First-principles data

amorphous germanium-silicon-arsenic-selenium (28 at.% Ge, 24 at.% Si, 8 at.% As and 40 at.% Se)
functional: r2SCAN+rVV10
remark: a learned potential made the glass
mean Born effective charge of arsenic: -0.93 e
mean Born effective charge of germanium: 1.15 e
mean Born effective charge of selenium: -1.63 e
mean Born effective charge of silicon: 1.74 e

amorphous Si-B-Al-O (cation ratio Si:B:Al = 55:23:22)
functional: r2SCAN+rVV10
remark: a learned potential made the glass; the cells have voids
mean Born effective charge of aluminum: 2.63 e
mean Born effective charge of boron: 2.21 e
mean Born effective charge of oxygen: -1.61 e
mean Born effective charge of silicon: 3.20 e

amorphous indium-germanium-selenium (18 at.% In, 28 at.% Ge and 54 at.% Se)
functional: r2SCAN+rVV10
remark: a learned potential made the glass
mean Born effective charge of germanium: 2.07 e
mean Born effective charge of indium: 3.14 e
mean Born effective charge of selenium: -2.15 e

amorphous Si58C19H16O7 at 2.292 g/cm³
functional: r2SCAN+rVV10
remark: a learned potential made the glass
mean Born effective charge of carbon: -2.82 e
mean Born effective charge of hydrogen: -0.60 e
mean Born effective charge of oxygen: -2.45 e
mean Born effective charge of silicon: 1.39 e

amorphous Al-Zr-O (cation ratio Al:Zr = 59:41)
functional: r2SCAN+rVV10
remark: a learned potential made the glass
mean Born effective charge of aluminum: 2.95 e
mean Born effective charge of oxygen: -2.19 e
mean Born effective charge of zirconium: 4.85 e

amorphous Hf-Al-Si-O (cation ratio Hf:Al:Si = 36:33:31)
functional: r2SCAN+rVV10
remark: a learned potential made the glass
mean Born effective charge of aluminum: 2.89 e
mean Born effective charge of hafnium: 4.61 e
mean Born effective charge of oxygen: -2.00 e
mean Born effective charge of silicon: 3.41 e

amorphous Si-Al-Ca-O (cation ratio Si:Al:Ca = 38:37:25)
functional: r2SCAN+rVV10
remark: a learned potential made the glass
mean Born effective charge of aluminum: 2.60 e
mean Born effective charge of calcium: 2.35 e
mean Born effective charge of oxygen: -1.74 e
mean Born effective charge of silicon: 3.05 e

amorphous B-K-Si-O (cation ratio B:K:Si = 66:18:16)
functional: r2SCAN+rVV10
remark: a learned potential made the glass
mean Born effective charge of boron: 2.15 e
mean Born effective charge of potassium: 1.19 e
mean Born effective charge of oxygen: -1.53 e
mean Born effective charge of silicon: 3.19 e

amorphous B-Si-Zr-O (cation ratio B:Si:Zr = 46:31:23)
functional: r2SCAN+rVV10
remark: a learned potential made the glass
mean Born effective charge of boron: 2.38 e
mean Born effective charge of oxygen: -1.82 e
mean Born effective charge of silicon: 3.43 e
mean Born effective charge of zirconium: 4.60 e

amorphous Si:H (49 at.% H, density 1.760 g/cm³)
functional: r2SCAN+rVV10
remark: a learned potential made the glass
mean Born effective charge of hydrogen: -0.51 e
mean Born effective charge of silicon: 0.49 e

amorphous Sn-Ga-O (cation ratio Sn:Ga = 51:49)
functional: r2SCAN+rVV10
remark: a learned potential made the glass
mean Born effective charge of gallium: 3.07 e
mean Born effective charge of oxygen: -2.04 e
mean Born effective charge of tin: 4.09 e

amorphous IZO (In:Zn = 80:20)
functional: r2SCAN+rVV10
remark: a learned potential made the glass
mean Born effective charge of indium: 3.24 e
mean Born effective charge of oxygen: -2.16 e
mean Born effective charge of zinc: 2.16 e

amorphous Ta73Al27 oxide
functional: r2SCAN+rVV10
remark: a learned potential made the glass
mean Born effective charge of aluminum: 3.26 e
mean Born effective charge of oxygen: -2.28 e
mean Born effective charge of tantalum: 5.75 e

amorphous Sn-Zr-Mg-Ga-O (cation ratio Sn:Zr:Mg:Ga = 36:26:20:18)
functional: r2SCAN+rVV10
remark: a learned potential made the glass
mean Born effective charge of gallium: 3.05 e
mean Born effective charge of magnesium: 2.15 e
mean Born effective charge of oxygen: -2.16 e
mean Born effective charge of tin: 4.05 e
mean Born effective charge of zirconium: 4.91 e

amorphous germanium-selenium-sulfur (36 at.% Ge, 42 at.% Se and 22 at.% S)
functional: r2SCAN+rVV10
remark: a learned potential made the glass
mean Born effective charge of germanium: 2.38 e
mean Born effective charge of sulfur: -1.55 e
mean Born effective charge of selenium: -1.22 e

amorphous Hf56La35Si9 oxide
functional: r2SCAN+rVV10
remark: a learned potential made the glass
mean Born effective charge of hafnium: 4.85 e
mean Born effective charge of lanthanum: 4.20 e
mean Born effective charge of oxygen: -2.46 e
mean Born effective charge of silicon: 3.40 e

amorphous Sb24S50Te26
functional: r2SCAN+rVV10
remark: a learned potential made the glass
mean Born effective charge of sulfur: -2.06 e
mean Born effective charge of antimony: 3.38 e
mean Born effective charge of tellurium: 0.81 e

amorphous Si-Al-P-O (cation ratio Si:Al:P = 49:32:19)
functional: r2SCAN+rVV10
remark: a learned potential made the glass
mean Born effective charge of aluminum: 2.72 e
mean Born effective charge of oxygen: -1.60 e
mean Born effective charge of phosphorus: 3.52 e
mean Born effective charge of silicon: 3.19 e

amorphous Zr84Y16 oxide
functional: r2SCAN+rVV10
remark: a learned potential made the glass
mean Born effective charge of oxygen: -2.56 e
mean Born effective charge of yttrium: 3.98 e
mean Born effective charge of zirconium: 5.10 e

amorphous Al-Si-Ta-O (cation ratio Al:Si:Ta = 52:35:13)
functional: r2SCAN+rVV10
remark: a learned potential made the glass
mean Born effective charge of aluminum: 2.83 e
mean Born effective charge of oxygen: -1.80 e
mean Born effective charge of silicon: 3.28 e
mean Born effective charge of tantalum: 4.91 e

amorphous Si24.8Mg19.5O29N26.7
functional: r2SCAN+rVV10
remark: a learned potential made the glass
mean Born effective charge of magnesium: 2.05 e
mean Born effective charge of nitrogen: -2.24 e
mean Born effective charge of oxygen: -1.92 e
mean Born effective charge of silicon: 3.04 e

amorphous Nb-Ti-Ta-O (cation ratio Nb:Ti:Ta = 57:37:6)
functional: r2SCAN+rVV10
remark: a learned potential made the glass
mean Born effective charge of niobium: 6.53 e
mean Born effective charge of oxygen: -2.66 e
mean Born effective charge of tantalum: 6.39 e
mean Born effective charge of titanium: 5.41 e

amorphous As50In10Ge8Se32
functional: r2SCAN+rVV10
remark: a learned potential made the glass
mean Born effective charge of arsenic: 0.22 e
mean Born effective charge of germanium: 2.14 e
mean Born effective charge of indium: 3.11 e
mean Born effective charge of selenium: -1.83 e

amorphous Zn59In41 oxide
functional: r2SCAN+rVV10
remark: a learned potential made the glass
mean Born effective charge of indium: 3.18 e
mean Born effective charge of oxygen: -2.11 e
mean Born effective charge of zinc: 2.11 e